With LDA, we obtain for CSiZr3 (Pm-3m, cubic) a conventional cell volume (5 atoms) of 85.84 Å³.